DFT results

formula, space group, system, theory, bulk modulus [GPa]
ErFe8Al4 intermetallic, I4/mmm, -, r2SCAN meta-GGA, 121
Ag2CrO2, P-3m1, -, r2SCAN meta-GGA, 141
Ca3YTi4O12 (calcium yttrium titanium oxide), Pm, -, r2SCAN+rVV10, 197
Sr2PdCuAs4 (strontium palladium copper arsenide), Amm2, -, r2SCAN meta-GGA, 73
Y2SnGe, Amm2, 1 + 1 superlattice, MACE-MPA-0 (machine-learned potential), 69
Rh2TaSi (rhodium tantalum silicide), I4/mmm, -, r2SCAN meta-GGA, 257
Th5CdAs4 (thorium cadmium arsenide), I4/m, -, r2SCAN+rVV10, 98
C6H8B2Te4, P-1, -, rVV10, 11
Cu7Au intermetallic, Fm-3m, -, r2SCAN meta-GGA, 161
RuIr6Ni intermetallic, P4/mmm, -, SevenNet-0 (machine-learned potential), 327
GeSi2C2Sn, I-4m2, -, DFT (PBEsol), 126
Na5Ba2Te2, P4/nmm, -, r2SCAN meta-GGA, 14
Mg2Fe3Sn intermetallic, R-3m, -, r2SCAN meta-GGA, 90
Pt4Ag3 intermetallic, I4/mmm, -, EAM (force field), 159
Sc2YAl2N5, R3m, -, DFT (PBEsol), 212
ScMgIn intermetallic, P63/mmc, -, r2SCAN meta-GGA, 63